Q: What does PBEsol+DMFT at 600 K with a fixed double counting give for VCoAsTe in P3m1, trigonal (double counting: fixed, kelvin: 600)?
A: The minimum of the magnetic-ion character at the VBM and at the CBM (DMFT, 0 if gapless or if the gap is set by a wide band) is 0.0 %.

Q: What does PBEsol+DMFT at 600 K with a fixed double counting give for Co2SiO4 in Fd-3m (double counting: fixed, kelvin: 600)?
A: The minimum of the magnetic-ion character at the VBM and at the CBM (DMFT, 0 if gapless or if the gap is set by a wide band) is 63 %.

Q: What does PBEsol+DMFT at 600 K with a fixed double counting give for SrTi2Sb2O in P4/mmm?
A: The minimum of the magnetic-ion character at the VBM and at the CBM (DMFT, 0 if gapless or if the gap is set by a wide band) is 0.0 %.

Task: estimate the PBEsol+DMFT at 600 K result for K2AgCuF6 in Fm-3m, cubic (double counting: following, kelvin: 600).
Answer: minimum of the magnetic-ion character at the VBM and at the CBM (DMFT, 0 if gapless or if the gap is set by a wide band) 24 %

Q: What does PBEsol+DMFT at 600 K with a fixed double counting give for ordered Ta2.5Nb0.5Mn3C in I4_1md, tetragonal (double counting: fixed, kelvin: 600)?
A: The minimum of the magnetic-ion character at the VBM and at the CBM (DMFT, 0 if gapless or if the gap is set by a wide band) is 0.0 %.

Q: What does PBEsol+DMFT at 600 K with a fixed double counting give for TaVMn in Amm2, orthorhombic (double counting: fixed, kelvin: 600)?
A: The minimum of the magnetic-ion character at the VBM and at the CBM (DMFT, 0 if gapless or if the gap is set by a wide band) is 0.0 % and the site-averaged persistent magnetic moment μ_Mn in DMFT is 0.7 μB.

Q: What does PBEsol+DMFT at 600 K give for Tl2MnSe4 in I-42d, tetragonal (double counting: following, kelvin: 600)?
A: The minimum of the magnetic-ion character at the VBM and at the CBM (DMFT, 0 if gapless or if the gap is set by a wide band) is 4 %.

Task: estimate the PBEsol+DMFT at 600 K result for Mg7Ni2O10 in P4/mmm, tetragonal (double counting: following, kelvin: 600).
Answer: minimum of the magnetic-ion character at the VBM and at the CBM (DMFT, 0 if gapless or if the gap is set by a wide band) 0.0 %

Q: What does PBEsol+DMFT at 600 K with a fixed double counting give for Pt2CoGa in I4/mmm, tetragonal (double counting: fixed, kelvin: 600)?
A: The minimum of the magnetic-ion character at the VBM and at the CBM (DMFT, 0 if gapless or if the gap is set by a wide band) is 0.0 % and the site-averaged persistent magnetic moment μ_Co in DMFT is 1.7 μB.

Task: estimate the PBEsol+DMFT at 600 K result for CuNiF6 in R-3, rhombohedral (double counting: following, kelvin: 600).
Answer: minimum of the magnetic-ion character at the VBM and at the CBM (DMFT, 0 if gapless or if the gap is set by a wide band) 33 %

Task: estimate the PBEsol+DMFT at 600 K with a fixed double counting result for rock-salt VN in Fm-3m (double counting: fixed, kelvin: 600).
Answer: minimum of the magnetic-ion character at the VBM and at the CBM (DMFT, 0 if gapless or if the gap is set by a wide band) 0.0 %

Task: estimate the PBEsol+DMFT at 1200 K result for Sr2CoN2 in I4/mmm, tetragonal (double counting: following, kelvin: 1200).
Answer: minimum of the magnetic-ion character at the VBM and at the CBM (DMFT, 0 if gapless or if the gap is set by a wide band) 57 %

Q: What does PBEsol+DMFT at 600 K with a fixed double counting give for Cr2CuH2 in I4/mmm (double counting: fixed, kelvin: 600)?
A: The minimum of the magnetic-ion character at the VBM and at the CBM (DMFT, 0 if gapless or if the gap is set by a wide band) is 0.0 %.

Q: What does PBEsol+DMFT at 1200 K with a fixed double counting give for Co3Pt in P63/mmc (double counting: fixed, kelvin: 1200)?
A: The minimum of the magnetic-ion character at the VBM and at the CBM (DMFT, 0 if gapless or if the gap is set by a wide band) is 0.0 %.

Q: What does PBEsol+DMFT at 600 K with a fixed double counting give for CsTi2Po2O in P4/mmm, tetragonal (double counting: fixed, kelvin: 600)?
A: The minimum of the magnetic-ion character at the VBM and at the CBM (DMFT, 0 if gapless or if the gap is set by a wide band) is 0.0 %.

Q: What does PBEsol+DMFT at 600 K give for NiFeO(AsO4) in C2/c (double counting: following, kelvin: 600)?
A: The minimum of the magnetic-ion character at the VBM and at the CBM (DMFT, 0 if gapless or if the gap is set by a wide band) is 0.0 %.